compound, space group, method, heat of formation [eV/atom]
LiSiBO4, I-4, HSE06, -2.69